First-principles data

Compound  Symmetry  Theory  Remark  Result
Sc2Mn3Ni  P63/mmc, hexagonal  r2SCAN meta-GGA  -  logarithmic derivative of the magnetic moment with respect to volume 1.13; modulus of hydrostatic compression 79.2 GPa
Mn2InO4  I41/amd, tetragonal  r²SCAN+U  -  logarithmic derivative of the magnetic moment with respect to volume 0.21; modulus of hydrostatic compression 153 GPa
GaTi4Te8  F-43m, cubic  r²SCAN+rVV10  -  logarithmic derivative of the magnetic moment with respect to volume 0.61; modulus of hydrostatic compression 48.2 GPa
BaSrCuGa  R3m, rhombohedral  r²SCAN+rVV10  -  logarithmic derivative of the magnetic moment with respect to volume -6.98; modulus of hydrostatic compression 16.4 GPa
V8Ga3  C2/m  r2SCAN meta-GGA  -  logarithmic derivative of the magnetic moment with respect to volume 7.64; modulus of hydrostatic compression 142 GPa
SmFeB4  Pbam, orthorhombic  r2SCAN meta-GGA  4f moments left out  logarithmic derivative of the magnetic moment with respect to volume 2.95; modulus of hydrostatic compression 184 GPa
Mn2Ni9Bi  P4/mmm  r2SCAN meta-GGA  -  logarithmic derivative of the magnetic moment with respect to volume 0.75; modulus of hydrostatic compression 170 GPa
Ba5ZnAl5  P-6m2, hexagonal  r2SCAN meta-GGA  -  logarithmic derivative of the magnetic moment with respect to volume 0.16; modulus of hydrostatic compression 27.1 GPa
Sc5Al3  P4/mmm  r2SCAN meta-GGA  -  logarithmic derivative of the magnetic moment with respect to volume 3.92; modulus of hydrostatic compression 72.7 GPa
TiFe2Pt9  P4/mmm, tetragonal  r2SCAN meta-GGA  -  logarithmic derivative of the magnetic moment with respect to volume 0.26; modulus of hydrostatic compression 252 GPa
NiMn2Se3  P21/m, monoclinic  r²SCAN+rVV10  -  logarithmic derivative of the magnetic moment with respect to volume 0.44; modulus of hydrostatic compression 39.3 GPa
Mn5Ir  C2/m  r2SCAN meta-GGA  -  logarithmic derivative of the magnetic moment with respect to volume 0.75; modulus of hydrostatic compression 104 GPa
MnGa4  Im-3m, cubic  r2SCAN meta-GGA  -  logarithmic derivative of the magnetic moment with respect to volume 2.42; modulus of hydrostatic compression 88.6 GPa
Co5Ir3  C2/c, monoclinic  r2SCAN meta-GGA  -  logarithmic derivative of the magnetic moment with respect to volume 1.09; modulus of hydrostatic compression 258 GPa
Ca4Mg3FeSi8O24  P1, triclinic  r²SCAN+U  -  logarithmic derivative of the magnetic moment with respect to volume -0.01; modulus of hydrostatic compression 111 GPa
Ca6Al2NF  Fm-3m, cubic  r2SCAN meta-GGA  -  logarithmic derivative of the magnetic moment with respect to volume 0.20